Crystal, Symmetry, System, Theory, κ_lat (a axis) [W/(m·K)], κ_lat (b axis) [W/(m·K)], Phonon thermal conductivity parallel to c [W/(m·K)]
BaSrAs2, P-62m, at 300 K, r2SCAN+rVV10, 1.9, 1.9, 1.6